NbO2 (I41/amd, No. 141); GGA-PBEsol; unit cell volume: 139.5 Å³; number of formula units Z: 4; volume per atom: 11.62 Å³
In2AlP2Sb (P3m1); r²SCAN+SOC; unit cell volume: 160.7 Å³; number of formula units Z: 1
GeBi2Te4 (I-4m2, No. 119); GFN1-xTB (tight binding); unit cell volume (14 atoms): 409.3 Å³
Ta6CN2 (P-31m); GGA-PBEsol; unit cell volume (Z = 1): 119.3 Å³; volume per atom: 13.25 Å³
HfW2O8 (P213); r²SCANh; unit cell volume (Z = 4): 766.9 Å³; volume per atom: 17.43 Å³
RbIn2TlSe4 (P-6m2, No. 187); GGA-PBEsol; unit cell volume: 217.5 Å³; number of atoms in the cell: 8
Na5Ni6As6 (Cmm2); r²SCAN; unit cell volume: 635.1 Å³; number of atoms in the cell: 34; volume per atom: 18.68 Å³
InLaGa (P-62m); BEEF-vdW; unit cell volume (9 atoms): 239.3 Å³